Computed values

r2SCAN+rVV10 and r2SCAN gives HgCd2S3 (Cmc21) a highest electromechanical coupling k² in the thickness-shear mode of 7.3 %, a thin-film piezo coefficient e31f (max.) of 0.63 C m⁻² and a maximum energy harvesting figure of merit of 3.5 GPa. r2SCAN with hybrid band edges gives the Mg0.6Zr0.4O1.4/4H-SiC insulator-semiconductor interface (remark: a learned potential made the glass) a VBO (barrier for holes from 4H-SiC into Mg0.6Zr0.4O1.4) of 2.617 eV. DFT-HSE06 predicts that Ca3Ni2O6 (I4/mmm) has a largest sphere-integrated Ni moment magnitude of 0.83 Bohr magnetons and a largest sphere-integrated O moment magnitude of 0.17 Bohr magnetons. r2SCAN+U gives AlVO3 (P21/m) a vibrational Helmholtz energy A_vib at 50 K of 84 meV atom⁻¹, a vibrational Helmholtz energy A_vib at 100 K of 84 meV atom⁻¹, a vibrational Helmholtz energy A_vib at 200 K of 79 meV atom⁻¹, a vibrational Helmholtz energy A_vib at 298 K of 68 meV atom⁻¹, a vibrational Helmholtz energy A_vib at 600 K of 4 meV atom⁻¹ and a vibrational Helmholtz energy A_vib at 1000 K of -135 meV atom⁻¹. DFT-r2SCAN gives La2RhPt3Zn4 (P-4m2) a number of 5d electrons per lanthanum atom in filled states of 2.2, a mean energy of the filled lanthanum 5d states measured from the Fermi level of -2.93 eV, a number of 4f electrons per lanthanum atom in filled states of 0.2, a mean energy of the filled lanthanum 4f states measured from the Fermi level of -2.17 eV, a number of 4d electrons per rhodium atom in filled states of 8.6 and a mean energy of the filled rhodium 4d states measured from the Fermi level of -2.12 eV. DFT-r2SCAN gives RbCO3 (C2/c) a conduction-band effective mass of 5.80 m_e. SevenNet-0 (machine-learned potential) gives Ir5Ni (P4/mmm) an average volume per atom of 13.9 Å^3/atom. r2SCAN+U predicts that beta-NaMnO2 has a B/G ratio of 1.48, a longitudinal wave velocity of 6.85 km/s, a sound velocity v_T (shear mode) of 4.08 km/s, an average elastic wave velocity v_m of 4.52 km/s, a Debye temperature (Θ_D) of 609 K and a glass limit of κ_lat of 1.7 W/m-K. r2SCAN+U predicts that MgMnF4 (C2/c) has a T_N of 4.3 K, a mean-field critical temperature of 9.2 K, a Curie–Weiss temperature of 6.0 K, a spin wave (SW) bandwidth W_SW of 1.8 meV, a highest magnon speed of 0.15 km/s and a min. magnon speed of 0.05 km/s. DFT-HSE06 gives Sr2ScGeSe5 (Cmc21) a computed electronic band gap of 0.00 eV. r2SCAN+rVV10 gives MnV2Se4S2 (R3m) an average atomic basin volume of manganese from Bader analysis of 9.7 Å^3, an average atomic basin volume of vanadium from Bader analysis of 9.9 Å^3, an average atomic basin volume of selenium from Bader analysis of 25.7 Å^3 and an average atomic basin volume of sulfur from Bader analysis of 23.0 Å^3. DFT-HSE06 predicts that RbTlGe2Cl6 (R3) (remark: doubtful) has a conduction-band effective mass of 0.76 m_e.